Simulation summary

formula & space group & functional & calculated band gap [eV] \\
\hline
YCu$_{2}$P$_{2}$ & P$\bar{3}$m1 & DFT (r2SCAN) & 0.00 \\
Ba$_{2}$YNpO$_{6}$ & C2/m & hybrid DFT (HSE06) & 3.09 \\